Formula, Space group, Method, Result
β-tellurium trioxide, -, GGA-PBE, "unit cell volume (hexagonal axes, Z = 6) 292.2 Å³; volume per atom 12.17 Å³"
CsBeAs, P-6m2, r²SCAN, conventional cell volume 79.41 Å³; number of atoms in the cell 3
inverse perovskite Ba3PbO, Pm-3m, DFT-LDA, unit cell volume 153.5 Å³; number of atoms in the cell 5
SnSi7, Cm, r²SCAN, volume of the conventional unit cell 347.7 Å³; number of formula units Z 2